First-principles data

AgBiF4 in P4/mmm, V on Bi's site by r2SCAN with HSE06 band edges (remark: further charges may be stable) → transition level above valence band (+2/+1) 1.02 eV, transition level below conduction band (+2/+1) 2.79 eV, transition level above valence band (+1/0) 1.97 eV, transition level below conduction band (+1/0) 1.84 eV
Ag2AlScTe4 in I-4 by r2SCAN and r2SCAN+rVV10 → largest Pockels coefficient 7.99 pm/V, largest n3r 171 pm/V, largest n3r over the permittivity along the field 17.4 pm/V
BaMoON2 in C2221 by HSE06 + SOC → undoped conductivity over relaxation time (900 K) 8.2e-05 ×10¹⁸ per Ω m s
GeP7 in P21/c, p-type carriers by HSE06 + SOC → Seebeck coefficient at 900 K (doping 1e+18 per cm³) 572 μV/K, Seebeck coefficient at 900 K (doping 1e+19 per cm³) 393 μV/K, Seebeck coefficient at 900 K (doping 1e+20 per cm³) 204 μV/K, Seebeck coefficient at 900 K (doping 1e+21 per cm³) 60 μV/K
B2CaGeO6 in R-3 by PBEsol → static dielectric constant 9
Ta3RhIr2 in P4/mmm by r²SCAN → colour CIELAB (L*) 77, colour CIELAB (a*) -3, colour CIELAB (b*) -4, colour CIELAB (C*) 5
Ni3Si2 in Fdd2 by r²SCAN → mean interband ε2 from 800 to 2500 nm 37
FeH8Mg2Na2 in Pbam, electrons as charge carriers by r2SCAN + SOC → Seebeck coefficient at 600 K (doping 1e+18 per cm³) -674 μV/K, Seebeck coefficient at 600 K (doping 1e+19 per cm³) -476 μV/K, Seebeck coefficient at 600 K (doping 1e+20 per cm³) -280 μV/K, Seebeck coefficient at 600 K (doping 1e+21 per cm³) -105 μV/K
LiOH·H2O in C2/m by r2SCAN+rVV10 → hole mass (at 19° from the normal to the bc plane) 2.9 m_e, hole mass (along b) 3.4 m_e, hole mass (at 19° from c) 21 m_e
C9H13N3O4 in P-1 by r2SCAN+rVV10 → energy above hull 128 meV/atom, cohesive energy 4.75 eV/atom, density 1.51 g/cm³
Cl2F4ReTl2 in C2/m by r2SCAN+rVV10 → hole mass (along b) 8.3 m_e
Br6Cs2LiPu in P-3m1 by r2SCAN+rVV10 → nearest neighbours (Li–Br) 2.75 Å, nearest neighbours (Pu–Br) 2.85 Å, nearest neighbours (Cs–Br) 3.84 Å